First-principles data

## rhombohedral LaY2Ni9 (R-3m)
r²SCAN results
worst-axis ρ_0λ: 19.7 ×10⁻¹⁶ Ω m²
current spin polarization: 18 %